At the DFT (PBEsol) level, Mn2Cd5Ga (Pbam) (on the lattice of Mn2Zn5Ga) shows a N(E) within ~0.4 eV of EF of 0.466 states/eV per atom, a spin polarisation of the electronic states near the Fermi level of -0.52 %, a Hill shear modulus of 99.04 GPa, a polycrystalline Young's modulus (Hill) of 268.0 GPa, a largest local spin magnetic moment μ_spin of 2.323 μ_B and a ν_VRH of 0.353.

According to r2SCAN+U+rVV10, Fe3NaCl12 (R3c) has a Fe local moment of 3.75 μ_B.

At the r2SCAN+SOC level, electron transport in BiYO4 (P2/c) shows a S (600 K, doping 1e+18 cm⁻³) of -475 μV/K, a S (600 K, doping 1e+19 cm⁻³) of -280 μV/K and a S (600 K, doping 1e+20 cm⁻³) of -115 μV/K.

According to r2SCAN meta-GGA, Ga2BaO4 (P21/c) has a B0 of 81 GPa.

At the HSE06 hybrid DFT level, Pt3NiO6 (Cmmm) shows a theoretical energy gap of 1.1 eV.

According to r2SCAN meta-GGA, Bi2Au6Ca (P3m1) has a B0 of 101 GPa.

According to r2SCAN meta-GGA, GaIrFeTi (F-43m) has a B0 of 201 GPa.

According to r2SCAN+rVV10, C10H10Cl6OZr (P-1) has a formation enthalpy of -0.6 eV/atom.